Calculated properties

We ran r2SCAN meta-GGA on CuInSeS in R3m and found that its elastic constant (C11) is 97.9 GPa, its elastic constant (C12) is 53.2 GPa, its elastic constant (C13) is 41.2 GPa, its elastic constant (C33) is 112 GPa, its elastic constant (C44) is 18.2 GPa and its elastic constant (C14) is -9.1 GPa. We ran r2SCAN+U on NiSnTeO₆ in P3̄1c and found that its elastic constant (C11) is 309 GPa, its elastic constant (C12) is 150 GPa, its elastic constant (C13) is 76.3 GPa, its elastic constant (C33) is 173 GPa, its elastic constant (C44) is 59.3 GPa and its elastic constant (C15) is -11.7 GPa. When Sr₂Ca₂Ni₃C₅ in C2/m is calculated with r2SCAN meta-GGA, the elastic constant (C44) is 32.9 GPa, the elastic constant (C55) is 68.9 GPa, the elastic constant (C66) is 14.1 GPa, the elastic constant (C15) is -6.2 GPa, the elastic constant (C25) is 0.6 GPa and the elastic constant (C35) is -18.6 GPa. When CdGa₄Sb₄Se in R3m is calculated with r2SCAN+rVV10, the elastic constant (C11) is 101 GPa, the elastic constant (C12) is 33.8 GPa, the elastic constant (C13) is 28.7 GPa, the elastic constant (C33) is 111 GPa, the elastic constant (C44) is 25.4 GPa and the elastic constant (C14) is -8.4 GPa. When CoFeAlO4 in P41 is calculated with r2SCAN+U, the elastic constant (C16) is 0.1 GPa. We ran r2SCAN meta-GGA on MnCu6Zn in C2/m and found that its elastic constant (C11) is 220 GPa, its elastic constant (C12) is 125 GPa, its elastic constant (C13) is 84.3 GPa, its elastic constant (C22) is 180 GPa, its elastic constant (C23) is 125 GPa and its elastic constant (C33) is 221 GPa. When Zr₃CBi in Cmcm is calculated with r2SCAN meta-GGA, the elastic constant (C11) is 217 GPa, the elastic constant (C12) is 97.0 GPa, the elastic constant (C13) is 88.5 GPa, the elastic constant (C22) is 127 GPa, the elastic constant (C23) is 106 GPa and the elastic constant (C33) is 256 GPa. We ran r2SCAN meta-GGA on Mg₃AgAu₂ in P4/mmm and found that its elastic constant (C11) is 107 GPa, its elastic constant (C12) is 73.9 GPa, its elastic constant (C13) is 73.3 GPa, its elastic constant (C33) is 103 GPa, its elastic constant (C44) is 56.4 GPa and its elastic constant (C66) is 55.8 GPa.